Calculations on K2PdCl2F2 (Cmmm) with r2SCAN yield a mass per unit volume of 3.17 g/cc, an energy relative to competing phases of 5 meV/atom and a cohesive energy of 3.45 eV per atom. Calculations on Na3FeO4 (I-42m) with r2SCAN+U yield a mass per unit volume of 2.68 g/cc.